{"compound": "Mn4Co2MgO12", "space_group": "C2", "method": "r²SCAN+U+rVV10", "hole mass within layers [m_e]": 3.2, "hole density of states mass [m_e]": 10, "effective density of valence states at 300 K [per cm³]": 8e+20, "distance to the next valence band of its spin [eV]": 0.19, "distance to the valence top of the other spin [eV]": 0.44}
{"compound": "CrNaBr4", "space_group": "C2/m", "method": "r²SCAN+U+rVV10", "hole mass within layers [m_e]": 1.3, "hole density of states mass [m_e]": 2.8, "effective density of valence states at 300 K [per cm³]": 1.2e+20, "distance to the next valence band of its spin [eV]": 0.13, "distance to the valence top of the other spin [eV]": 0.18}
{"compound": "NpCl4", "space_group": "C2/m", "method": "r²SCAN+rVV10", "hole mass within layers [m_e]": 5.1, "hole density of states mass [m_e]": 5.3, "effective density of valence states at 300 K [per cm³]": 3.1e+20, "distance to the next valence band of its spin [eV]": 0.04, "distance to the valence top of the other spin [eV]": 0.47}